Ti₂Co₃Ir (R-3m, rhombohedral)
functional: DFT (PBEsol)
volume of the conventional unit cell (hexagonal axes, 18 atoms): 227.5 Å³

Na2CrO4 (R-3)
functional: DFT-LDA
volume of the conventional unit cell (hexagonal axes, Z = 18): 1764 Å³
volume per atom: 14.00 Å³